First-principles data

According to HSE06, Th3SiS8 (I-42m) has a calculated band gap of 2.87 eV. At the r²SCAN with HSE06 band edges level, interstitial oxygen in GeAs2O4 (P21/c) (remark: further charges may be stable) shows a transition level above valence band (0/-2) of 1.93 eV and a transition level below conduction band (0/-2) of 2.05 eV. According to r²SCAN + SOC, holes in BeGeAsP (Cc) (remark: The undoped crystal's own electrons and holes change the coefficient by 10 μV/K or more up to 10¹⁸ per cm³ at 900 K, and the second set's often at heavier doping and lower temperature too. Those values hang on the gap, and on giving electrons and holes the same relaxation time. r2SCAN usually makes a gap too narrow. HSE06 gives these bands a gap of 1.33 eV) has a highest power factor over relaxation time (300 K) of 9.8 ×10¹⁰ W/(m K² s), a highest power factor over relaxation time (600 K) of 34 ×10¹⁰ W/(m K² s) and a highest power factor over relaxation time (900 K) of 64 ×10¹⁰ W/(m K² s). According to MACE-MPA-0 (machine-learned potential), KNa2POS3 (Cm) (biaxially strained by +4.5% in the (001) plane) has a volume of 22.9 Å³/atom. According to r2SCAN, La2Ir3CuGe4 (P-4m2) has an interband ε2 (3 eV) of 10 and an interband ε2 (5 eV) of 9.3. At the r2SCAN level, LaPt2Ga (Pnma) shows a field gradient Vzz (La) of -3.22 ×10²¹ V/m², a field gradient's asymmetry (La) of 0.52, a quadrupole coupling size (La) of 16.0 MHz, a highest NQR line (La) of 3.34 MHz, a field gradient Vzz (Ga) of 4.67 ×10²¹ V/m² and a field gradient's asymmetry (Ga) of 0.90. According to r²SCAN+rVV10 with HSE06 band edges, C2/m HgCdO2(100) on P63mc CdSe(10-10) has a valence offset (film less substrate) of -0.78 eV and a conduction offset (film less substrate) of -0.39 eV. According to PBEsol, In4As3Sb (R3m) (-0.5% biaxial strain in the (0001) plane) has an energy relative to the unstrained cell of 0.495 meV/atom and a mean in-plane stress, positive in tension of -0.536 GPa. According to r2SCAN, Ba2ThP2N6 (R-3m) has an energy above hull of 67 meV/atom, a cohesive energy of 5.37 eV/atom, a density of 5.80 g/cm³ and a formation energy with spin-orbit coupling of -1.232 eV/atom. According to r²SCAN+rVV10 shifted to the HSE06 gap, CsAu2AsSe4 (I222) has a refractive index at long wavelengths of 2.57, an electronic permittivity of 6.62, a refractive index at 589 nm of 3.20, a birefringence at long wavelengths of 0.267, a birefringence at 589 nm of 0.471 and an onset of direct absorption at 1 per μm of 2.01 eV. According to r2SCAN, Hf2GeAs (P63/mmc) has a bulk modulus of 126 GPa. At the r2SCAN level, Li3AlN2 (Ia-3) (at 300 K) shows a frequency below which heat is carried (50%) of 117 cm-1 and a frequency below which heat is carried (90%) of 309 cm-1.